crystal  symmetry  method  result
Ag<sub>4</sub>Mg<sub>5</sub>Sr<sub>2</sub>  Immm  DFT-r2SCAN  unscreened intraband plasma energy 4.86 eV; smallest principal value of unscreened ħω_p 4.04 eV; lowest plasmon energy 9.34 eV; plasmonic quality factor −ε<sub>1</sub>/ε<sub>2</sub> at 633 nm 1.8; total solar absorptance of an opaque surface 20 %; luminous transmittance T<sub>lum</sub> for a 10 nm thin film 40 %
Ni<sub>2</sub>MgCa<sub>2</sub>  C2/c  DFT-r2SCAN  unscreened intraband plasma energy 3.17 eV; smallest principal value of unscreened ħω_p 2.72 eV; lowest plasmon energy 6.97 eV; plasmonic quality factor −ε<sub>1</sub>/ε<sub>2</sub> at 633 nm 0.46; total solar absorptance of an opaque surface 38 %; luminous transmittance T<sub>lum</sub> for a 10 nm thin film 31 %
CaRhSi  P21/c  DFT-r2SCAN  unscreened intraband plasma energy 2.53 eV; smallest principal value of unscreened ħω_p 1.79 eV; lowest plasmon energy 14.55 eV; plasmonic quality factor −ε<sub>1</sub>/ε<sub>2</sub> at 633 nm 0.04; total solar absorptance of an opaque surface 47 %; luminous transmittance T<sub>lum</sub> for a 10 nm thin film 32 %
Ga<sub>2</sub>NiTi<sub>2</sub>  P4/mbm  DFT-r2SCAN  unscreened intraband plasma energy 2.14 eV; smallest principal value of unscreened ħω_p 1.86 eV; lowest plasmon energy 16.82 eV; total solar absorptance of an opaque surface 44 %; luminous transmittance T<sub>lum</sub> for a 10 nm thin film 20 %; spectral width of the hyperbolic regime 0.00 eV
Cu<sub>2</sub>Sr  I4<sub>1</sub>/amd  DFT-r2SCAN  unscreened intraband plasma energy 4.39 eV; smallest principal value of unscreened ħω_p 3.86 eV; lowest plasmon energy 7.02 eV; plasmonic quality factor −ε<sub>1</sub>/ε<sub>2</sub> at 633 nm 0.32; total solar absorptance of an opaque surface 38 %; luminous transmittance T<sub>lum</sub> for a 10 nm thin film 33 %
AlZn<sub>3</sub>Y<sub>2</sub>  Cm  DFT-r2SCAN  unscreened intraband plasma energy 3.43 eV; smallest principal value of unscreened ħω_p 3.16 eV; lowest plasmon energy 13.33 eV; plasmonic quality factor −ε<sub>1</sub>/ε<sub>2</sub> at 633 nm 0.31; total solar absorptance of an opaque surface 43 %; luminous transmittance T<sub>lum</sub> for a 10 nm thin film 34 %
Nb2PdSe4S2  C2/m  r2SCAN+rVV10  unscreened intraband plasma energy 1.91 eV; smallest principal value of unscreened ħω_p 0.35 eV; lowest plasmon energy 20.28 eV; total solar absorptance of an opaque surface 63 %; luminous transmittance T<sub>lum</sub> for a 10 nm thin film 36 %; spectral width of the hyperbolic regime 0.32 eV
GaZr<sub>4</sub>P  P4/mcc  DFT-r2SCAN  unscreened intraband plasma energy 3.03 eV; smallest principal value of unscreened ħω_p 2.66 eV; lowest plasmon energy 17.70 eV; total solar absorptance of an opaque surface 42 %; luminous transmittance T<sub>lum</sub> for a 10 nm thin film 24 %; spectral width of the hyperbolic regime 0.00 eV
CaLaNiCu  Amm2  DFT-r2SCAN  unscreened intraband plasma energy 3.61 eV; smallest principal value of unscreened ħω_p 2.77 eV; lowest plasmon energy 10.75 eV; plasmonic quality factor −ε<sub>1</sub>/ε<sub>2</sub> at 633 nm 0.24; total solar absorptance of an opaque surface 40 %; luminous transmittance T<sub>lum</sub> for a 10 nm thin film 29 %
Ga<sub>4</sub>NiLu  Cmcm  DFT-r2SCAN  unscreened intraband plasma energy 4.90 eV; smallest principal value of unscreened ħω_p 3.66 eV; lowest plasmon energy 14.84 eV; plasmonic quality factor −ε<sub>1</sub>/ε<sub>2</sub> at 633 nm 0.10; total solar absorptance of an opaque surface 35 %; luminous transmittance T<sub>lum</sub> for a 10 nm thin film 15 %
RhCo<sub>2</sub>Si<sub>2</sub>  P4/mbm  DFT-r2SCAN  unscreened intraband plasma energy 4.00 eV; smallest principal value of unscreened ħω_p 3.50 eV; lowest plasmon energy 23.26 eV; total solar absorptance of an opaque surface 48 %; luminous transmittance T<sub>lum</sub> for a 10 nm thin film 37 %; spectral width of the hyperbolic regime 0.00 eV
Ba2Mg4Ge3Bi  P-4m2  DFT-r2SCAN  unscreened intraband plasma energy 4.31 eV; smallest principal value of unscreened ħω_p 0.30 eV; lowest plasmon energy 11.47 eV; total solar absorptance of an opaque surface 50 %; luminous transmittance T<sub>lum</sub> for a 10 nm thin film 24 %; spectral width of the hyperbolic regime 0.91 eV
PbLuH  P-6m2  DFT-r2SCAN  unscreened intraband plasma energy 5.50 eV; smallest principal value of unscreened ħω_p 2.56 eV; lowest plasmon energy 9.28 eV; threshold photon energy ħω_ib for interband absorption 1.14 eV; total solar absorptance of an opaque surface 46 %; luminous transmittance T<sub>lum</sub> for a 10 nm thin film 22 %
In<sub>4</sub>LaCa<sub>3</sub>  R-3m  DFT-r2SCAN  unscreened intraband plasma energy 4.42 eV; smallest principal value of unscreened ħω_p 4.31 eV; plasmonic quality factor −ε<sub>1</sub>/ε<sub>2</sub> at 633 nm 0.33; total solar absorptance of an opaque surface 37 %; luminous transmittance T<sub>lum</sub> for a 10 nm thin film 24 %; average interband contribution to Im(ε) in the 800–2500 nm range 23
Pt<sub>7</sub>Sr<sub>3</sub>Si<sub>2</sub>  R-3m  DFT-r2SCAN  unscreened intraband plasma energy 4.44 eV; smallest principal value of unscreened ħω_p 3.37 eV; lowest plasmon energy 21.51 eV; plasmonic quality factor −ε<sub>1</sub>/ε<sub>2</sub> at 633 nm 0.68; total solar absorptance of an opaque surface 37 %; luminous transmittance T<sub>lum</sub> for a 10 nm thin film 36 %
CuPtRhHf  Pmmm  DFT-r2SCAN  unscreened intraband plasma energy 2.93 eV; smallest principal value of unscreened ħω_p 2.85 eV; lowest plasmon energy 13.88 eV; total solar absorptance of an opaque surface 44 %; luminous transmittance T<sub>lum</sub> for a 10 nm thin film 10 %; spectral width of the hyperbolic regime 0.00 eV